Simulation summary

According to rigid-ion Morse (force field), TiO2 in No. 152 has a volume of the unit cell of 172.7 Å³ and a number of formula units Z of 3.
At the r²SCAN level, ZrTiNSe in No. 160 shows a unit cell volume (hexagonal axes) of 174.7 Å³ and a number of atoms in the cell of 12.
At the PET-OMat-S+D3(BJ) (machine-learned potential) level, Ga5N2P2As in No. 20 shows a unit cell volume (40 atoms) of 668.1 Å³ and a volume per atom of 16.70 Å³.
At the GFN1-xTB (tight binding) level, Ga3PAs2 in No. 156 shows a cell volume V (Z = 1) of 140.9 Å³ and a volume per atom of 23.48 Å³.
According to r²SCAN, Ca2Si2AsP3 in No. 35 has a unit cell volume of 390.2 Å³ and a number of formula units Z of 2.
According to vdW-DF3-opt2, WSiC2 in No. 26 has a cell volume of 89.10 Å³ and a number of atoms in the cell of 8.
According to r2SCAN+rVV10, CrSeBr in Pmmn has a unit cell volume (Z = 2) of 141.6 Å³.
At the r²SCAN level, Cd2ZnSSe2 in No. 36 shows a volume of the unit cell (24 atoms) of 610.6 Å³ and a volume per atom of 25.44 Å³.
According to GGA-PBE, AgBaYTe3 in Cmcm has a cell volume of 788.6 Å³ and a number of atoms in the cell of 24.
At the SevenNet-0 (machine-learned potential) level, ReFeCoNi in Pmmm (remark: not the ground state) shows a unit cell volume (4 atoms) of 46.67 Å³ and a volume per atom of 11.67 Å³.
At the WC level, RhCuAl2 in P4/mmm shows a unit cell volume of 52.86 Å³ and a number of formula units Z of 1.
According to HSE, RbTlMgSnO4 in No. 161 has a volume of the unit cell (hexagonal axes, Z = 6) of 882.7 Å³.